DFT results

Compound; Symmetry; Functional; Result
SnPbBi2O4Cl2; Amm2; r²SCAN; "unit cell volume 385.6 Å³; number of formula units Z 2"
YInN2; R-3m; GGA-PBE; "unit cell volume (hexagonal axes) 166.1 Å³; number of atoms in the cell 12"
hexagonal MgB2; -; PET-MAD-S 1.6 (machine-learned potential); "unit cell volume 28.13 Å³; number of formula units Z 1"
Zr3Mo2Si3; P6_3/mcm; MACE-MPA-0 (machine-learned potential); "unit cell volume 272.4 Å³; number of atoms in the cell 16; volume per atom 17.02 Å³"
TiTaSi2; P-6m2; PET-OMAD-S (machine-learned potential); "unit cell volume 60.47 Å³; number of formula units Z 1; volume per atom 15.12 Å³"
SnO; P2_13; r²SCAN; "unit cell volume 145.7 Å³; number of atoms in the cell 8"
Ca2IrPt3; R-3m; GGA-PBEsol; "unit cell volume (hexagonal axes) 325.1 Å³; number of atoms in the cell 18"
NbSnO4; Cmmm; GGA-PBEsol; "unit cell volume 145.4 Å³; number of formula units Z 2"
CdZnSn2O6; R3; SevenNet-0 (machine-learned potential); "unit cell volume (hexagonal axes) 381.8 Å³; number of formula units Z 3"
La4Ga3AlO12; P-1; HSE; "unit cell volume 230.8 Å³; number of formula units Z 1; volume per atom 11.54 Å³"
Hg2VO3; C2/m; r²SCAN; "unit cell volume 419.8 Å³; number of atoms in the cell 24"
CoNb2O6; Pbcn; HSE; unit cell volume (36 atoms) 408.2 Å³
TaW2C3; Pm; rev-vdW-DF2; unit cell volume (6 atoms) 64.68 Å³
SrMgHfPt2; I-4m2; r²SCAN+SOC; unit cell volume (10 atoms) 223.5 Å³
MgCd2S3; P-3m1; PET-MAD-S 1.6+D3(BJ) (machine-learned potential); "unit cell volume (Z = 1) 114.2 Å³; volume per atom 19.03 Å³"
Sn6S2Se3Te; P2/m; r²SCAN+rVV10; "unit cell volume 319.0 Å³; number of atoms in the cell 12"
InB3N2As2; R3m; GFN1-xTB (tight binding); "unit cell volume (hexagonal axes) 290.7 Å³; number of atoms in the cell 24"
YNiCu2Ga; Imm2; r²SCAN; unit cell volume (10 atoms) 158.4 Å³
CaO; F-43m; r²SCAN-L; "unit cell volume (8 atoms) 141.6 Å³; volume per atom 17.70 Å³"
Ge; -; r²SCAN; unit cell volume (8 atoms) 183.2 Å³
TiNbMo5; Fmm2; HSE; "unit cell volume (28 atoms) 441.3 Å³; volume per atom 15.76 Å³"
Pb3NSb; Pm-3m; GGA-PBEsol; unit cell volume (Z = 1) 126.3 Å³
phase II CsNO3; -; SCAN; "unit cell volume (Z = 9) 777.1 Å³; volume per atom 17.27 Å³"
Mn3Fe2Se6; C2; r²SCAN; "unit cell volume 540.5 Å³; number of formula units Z 2"
SiIF5; Cm; r²SCAN+rVV10; "unit cell volume 255.8 Å³; number of formula units Z 2"
Mg2PdIn; P4/mmm; r²SCAN-L; "unit cell volume 74.28 Å³; number of atoms in the cell 4"
Mg2SnPI3; P4/mmm; SevenNet-l3i5 (machine-learned potential); unit cell volume (Z = 1) 209.0 Å³
WO3; R3; r²SCAN+D4; "unit cell volume (hexagonal axes, Z = 12) 634.6 Å³; volume per atom 13.22 Å³"
NbWReS6; P2_1/m; r²SCAN; "unit cell volume (Z = 2) 347.4 Å³; volume per atom 19.30 Å³"
La3Pt2Cu; Pnma; r²SCAN+rVV10; unit cell volume (Z = 4) 604.8 Å³
Na2LiGdI6; C2; r²SCAN+rVV10; "unit cell volume 726.8 Å³; number of atoms in the cell 20"
dhcp Al; P63/mmc; PET-OMAD-S (machine-learned potential); unit cell volume (4 atoms) 64.96 Å³